First-principles data

When Yb(O<sub>2</sub>)F<sub>2</sub> [C2/m, monoclinic] is calculated with r2SCAN+rVV10, the electron effective mass in a direction tilted 16 degrees from the perpendicular to the ab plane is 2.5 m_e and the m<sub>e</sub>*[010] is 21 m_e.
When SrGe<sub>5</sub> [Imma, orthorhombic] is calculated with r2SCAN, the ε<sub>2</sub> at 0.5 eV excluding the intraband (Drude) term is 31, the ε<sub>2</sub> at 0.75 eV excluding the intraband (Drude) term is 28, the ε<sub>2</sub> at 1 eV excluding the intraband (Drude) term is 24, the ε<sub>2</sub> at 1.25 eV excluding the intraband (Drude) term is 21, the ε<sub>2</sub> at 1.5 eV excluding the intraband (Drude) term is 25 and the ε<sub>2</sub> at 2 eV excluding the intraband (Drude) term is 29.